Simulation summary

According to r2SCAN+rVV10 shifted to the HSE06 gap, triclinic C10H12CuN4O6 (#2) has an onset of direct absorption at 1 per μm of 3.64 eV, a computed onset above band gap of 0.00 eV, a direct absorption at 589 nm of 0.00 per μm and an efficiency of an ideal solar cell 0.5 μm thick by direct absorption of 0.3 %. At the r2SCAN+rVV10 shifted to the HSE06 gap level, triclinic Cd(C4H3N2Cl)2(SCN)2 (#2) shows an onset of direct absorption at 1 per μm of 3.69 eV, a computed onset above band gap of 0.20 eV, an onset of direct absorption at 10 per μm of 4.56 eV, a direct absorption at 589 nm of 0.00 per μm and an efficiency of an ideal solar cell 0.5 μm thick by direct absorption of 0.8 %. At the r2SCAN+rVV10 shifted to the HSE06 gap level, monoclinic C6H14N8O10S (#15) shows an onset of direct absorption at 1 per μm of 4.52 eV, a computed onset above band gap of 0.14 eV, an onset of direct absorption at 10 per μm of 4.53 eV, a direct absorption at 589 nm of 0.00 per μm and an efficiency of an ideal solar cell 0.5 μm thick by direct absorption of 0.0 %. According to r2SCAN shifted to the HSE06 gap, RhBO3 (R-3c) has an onset of direct absorption at 1 per μm of 3.24 eV, a computed onset above band gap of 0.11 eV, an onset of direct absorption at 10 per μm of 3.35 eV, a direct absorption at 589 nm of 0.00 per μm and an efficiency of an ideal solar cell 0.5 μm thick by direct absorption of 2.5 %. At the r2SCAN+rVV10 shifted to the HSE06 gap level, orthorhombic caesium selenide (Cs2Se) (#43) shows an onset of direct absorption at 1 per μm of 3.10 eV, a computed onset above band gap of 0.29 eV, an onset of direct absorption at 10 per μm of 3.66 eV, a direct absorption at 589 nm of 0.00 per μm and an efficiency of an ideal solar cell 0.5 μm thick by direct absorption of 3.1 %. At the r2SCAN shifted to the HSE06 gap level, monoclinic Sr3BiV3O12 (#12) shows an onset of direct absorption at 1 per μm of 4.46 eV, a computed onset above band gap of 0.08 eV, an onset of direct absorption at 10 per μm of 4.56 eV, a direct absorption at 589 nm of 0.00 per μm and an efficiency of an ideal solar cell 0.5 μm thick by direct absorption of 0.0 %. At the r2SCAN+rVV10 shifted to the HSE06 gap level, monoclinic C5H12ClNO (#14) shows an onset of direct absorption at 1 per μm of 7.60 eV, a computed onset above band gap of 0.21 eV, an onset of direct absorption at 10 per μm of 7.75 eV, a direct absorption at 589 nm of 0.00 per μm and an efficiency of an ideal solar cell 0.5 μm thick by direct absorption of 0.0 %. According to r2SCAN+U shifted to the HSE06 gap, monoclinic FePuF5 (#15) has an onset of direct absorption at 1 per μm of 4.23 eV, a computed onset above band gap of 0.81 eV, an onset of direct absorption at 10 per μm of 6.52 eV, a direct absorption at 589 nm of 0.00 per μm and an efficiency of an ideal solar cell 0.5 μm thick by direct absorption of 0.1 %. At the r2SCAN shifted to the HSE06 gap level, Sr2SnF8 (Cm) shows an onset of direct absorption at 1 per μm of 6.81 eV, a computed onset above band gap of 0.11 eV, an onset of direct absorption at 10 per μm of 7.43 eV, a direct absorption at 589 nm of 0.00 per μm and an efficiency of an ideal solar cell 0.5 μm thick by direct absorption of 0.0 %. At the r2SCAN shifted to the HSE06 gap level, monoclinic PuO(OH) (#11) shows an onset of direct absorption at 1 per μm of 2.92 eV, a computed onset above band gap of 0.17 eV, an onset of direct absorption at 10 per μm of 3.49 eV, a direct absorption at 589 nm of 0.00 per μm and an efficiency of an ideal solar cell 0.5 μm thick by direct absorption of 5.0 %. According to r2SCAN shifted to the HSE06 gap, orthorhombic Mg10Si3O14(OH)4 (#58) has an onset of direct absorption at 1 per μm of 7.24 eV, a computed onset above band gap of 0.13 eV, an onset of direct absorption at 10 per μm of 7.83 eV, a direct absorption at 589 nm of 0.00 per μm and an efficiency of an ideal solar cell 0.5 μm thick by direct absorption of 0.0 %. At the r2SCAN shifted to the HSE06 gap level, YScSi4CN6 (P63mc) shows an onset of direct absorption at 1 per μm of 3.54 eV, a computed onset above band gap of 0.15 eV, an onset of direct absorption at 10 per μm of 3.96 eV, a direct absorption at 589 nm of 0.00 per μm and an efficiency of an ideal solar cell 0.5 μm thick by direct absorption of 1.1 %. At the r2SCAN shifted to the HSE06 gap level, monoclinic Ca4CdO5 (#12) shows an onset of direct absorption at 1 per μm of 4.66 eV, a computed onset above band gap of 0.16 eV, an onset of direct absorption at 10 per μm of 5.33 eV, a direct absorption at 589 nm of 0.00 per μm and an efficiency of an ideal solar cell 0.5 μm thick by direct absorption of 0.0 %. At the r2SCAN+rVV10 shifted to the HSE06 gap level, triclinic C10H11NO2S (#2) shows an onset of direct absorption at 1 per μm of 4.57 eV, a computed onset above band gap of 0.04 eV, an onset of direct absorption at 10 per μm of 4.69 eV, a direct absorption at 589 nm of 0.00 per μm and an efficiency of an ideal solar cell 0.5 μm thick by direct absorption of 0.0 %. According to r2SCAN shifted to the HSE06 gap, tetragonal silicon dioxide (SiO2) (#82) has an onset of direct absorption at 1 per μm of 9.05 eV, a computed onset above band gap of 1.47 eV, an onset of direct absorption at 10 per μm of 9.54 eV, a direct absorption at 589 nm of 0.00 per μm and an efficiency of an ideal solar cell 0.5 μm thick by direct absorption of 0.0 %. At the r2SCAN+U shifted to the HSE06 gap level, olivine-type CaMnGeO4 shows an onset of direct absorption at 1 per μm of 4.27 eV, a computed onset above band gap of 0.82 eV, an onset of direct absorption at 10 per μm of 5.60 eV, a direct absorption at 589 nm of 0.00 per μm and an efficiency of an ideal solar cell 0.5 μm thick by direct absorption of 0.2 %. According to r2SCAN+rVV10 shifted to the HSE06 gap, tetragonal Cs3GeCl7 (#127) has an onset of direct absorption at 1 per μm of 3.58 eV, a computed onset above band gap of 0.08 eV, an onset of direct absorption at 10 per μm of 4.58 eV, a direct absorption at 589 nm of 0.00 per μm and an efficiency of an ideal solar cell 0.5 μm thick by direct absorption of 0.8 %. At the r2SCAN+rVV10 shifted to the HSE06 gap level, rhombohedral ordered Rb0.5Li0.5PbCl3 (#146) shows an onset of direct absorption at 1 per μm of 4.32 eV, a computed onset above band gap of 0.14 eV, an onset of direct absorption at 10 per μm of 4.53 eV, a direct absorption at 589 nm of 0.00 per μm and an efficiency of an ideal solar cell 0.5 μm thick by direct absorption of 0.0 %. At the r2SCAN+rVV10 shifted to the HSE06 gap level, rhombohedral RaHgO2 (#166) shows an onset of direct absorption at 1 per μm of 3.97 eV, a computed onset above band gap of 0.33 eV, an onset of direct absorption at 10 per μm of 4.40 eV, a direct absorption at 589 nm of 0.00 per μm and an efficiency of an ideal solar cell 0.5 μm thick by direct absorption of 0.0 %. According to r2SCAN shifted to the HSE06 gap, monoclinic Sr2CaTi3O9 (#6) has an onset of direct absorption at 1 per μm of 4.03 eV, a computed onset above band gap of 0.33 eV, an onset of direct absorption at 10 per μm of 4.31 eV, a direct absorption at 589 nm of 0.00 per μm and an efficiency of an ideal solar cell 0.5 μm thick by direct absorption of 0.1 %. According to r2SCAN+rVV10 shifted to the HSE06 gap, triclinic C9H12ClCuN5O6 (#2) has an onset of direct absorption at 1 per μm of 3.69 eV, a computed onset above band gap of 0.04 eV, an onset of direct absorption at 10 per μm of 3.71 eV, a direct absorption at 589 nm of 0.00 per μm and an efficiency of an ideal solar cell 0.5 μm thick by direct absorption of 0.6 %. At the r2SCAN shifted to the HSE06 gap level, Sr5CaO6 (C2/m) shows an onset of direct absorption at 1 per μm of 4.96 eV, a computed onset above band gap of 0.12 eV, an onset of direct absorption at 10 per μm of 5.29 eV, a direct absorption at 589 nm of 0.00 per μm and an efficiency of an ideal solar cell 0.5 μm thick by direct absorption of 0.0 %. According to r2SCAN+rVV10 shifted to the HSE06 gap, monoclinic CuAlI2Br2 (#5) has an onset of direct absorption at 1 per μm of 4.13 eV, a computed onset above band gap of 0.17 eV, an onset of direct absorption at 10 per μm of 4.71 eV, a direct absorption at 589 nm of 0.00 per μm and an efficiency of an ideal solar cell 0.5 μm thick by direct absorption of 0.0 %. At the r2SCAN+U+rVV10 shifted to the HSE06 gap level, triclinic ordered Rb0.5Li0.5FeCl3 (#1) shows an onset of direct absorption at 1 per μm of 3.96 eV, a computed onset above band gap of 0.30 eV, an onset of direct absorption at 10 per μm of 5.19 eV, a direct absorption at 589 nm of 0.00 per μm and an efficiency of an ideal solar cell 0.5 μm thick by direct absorption of 0.2 %. At the r2SCAN+U shifted to the HSE06 gap level, attakolite (CaMnAl4SiO3(PO4)3(OH)5) shows an onset of direct absorption at 1 per μm of 7.01 eV, a computed onset above band gap of 0.81 eV, an onset of direct absorption at 10 per μm of 8.41 eV, a direct absorption at 589 nm of 0.00 per μm and an efficiency of an ideal solar cell 0.5 μm thick by direct absorption of 0.0 %. At the r2SCAN shifted to the HSE06 gap level, triclinic Rb2UO2Cl4·2H2O (#2) shows an onset of direct absorption at 1 per μm of 4.52 eV, a computed onset above band gap of 0.25 eV, an onset of direct absorption at 10 per μm of 4.69 eV, a direct absorption at 589 nm of 0.00 per μm and an efficiency of an ideal solar cell 0.5 μm thick by direct absorption of 0.0 %. At the r2SCAN shifted to the HSE06 gap level, trigonal FrGa(SO4)2 (#147) shows an onset of direct absorption at 1 per μm of 7.62 eV, a computed onset above band gap of 0.77 eV, an onset of direct absorption at 10 per μm of 8.01 eV, a direct absorption at 589 nm of 0.00 per μm and an efficiency of an ideal solar cell 0.5 μm thick by direct absorption of 0.0 %. According to r2SCAN shifted to the HSE06 gap, trigonal ZnPtF6 (#163) has an onset of direct absorption at 1 per μm of 4.58 eV, a computed onset above band gap of 0.25 eV, an onset of direct absorption at 10 per μm of 4.84 eV, a direct absorption at 589 nm of 0.00 per μm and an efficiency of an ideal solar cell 0.5 μm thick by direct absorption of 0.0 %. At the r2SCAN+U+rVV10 shifted to the HSE06 gap level, trigonal CsDyVBr6 (#149) (remark: 4f levels left out) shows an onset of direct absorption at 1 per μm of 4.25 eV, a computed onset above band gap of 0.16 eV, an onset of direct absorption at 10 per μm of 5.95 eV, a direct absorption at 589 nm of 0.00 per μm and an efficiency of an ideal solar cell 0.5 μm thick by direct absorption of 0.0 %. At the r2SCAN+rVV10 shifted to the HSE06 gap level, C13H10N4O (P-1) shows an onset of direct absorption at 1 per μm of 4.20 eV, a computed onset above band gap of 0.16 eV, an onset of direct absorption at 10 per μm of 4.38 eV, a direct absorption at 589 nm of 0.00 per μm and an efficiency of an ideal solar cell 0.5 μm thick by direct absorption of 0.0 %. At the r2SCAN shifted to the HSE06 gap level, Na3B5O8S (P21/c) shows an onset of direct absorption at 1 per μm of 5.36 eV, a computed onset above band gap of 0.15 eV, an onset of direct absorption at 10 per μm of 6.25 eV, a direct absorption at 589 nm of 0.00 per μm and an efficiency of an ideal solar cell 0.5 μm thick by direct absorption of 0.0 %. According to r2SCAN+rVV10 shifted to the HSE06 gap, NbOF3 (Cmcm) has an onset of direct absorption at 1 per μm of 4.04 eV, a computed onset above band gap of 0.00 eV, a direct absorption at 589 nm of 0.00 per μm and an efficiency of an ideal solar cell 0.5 μm thick by direct absorption of 0.0 %.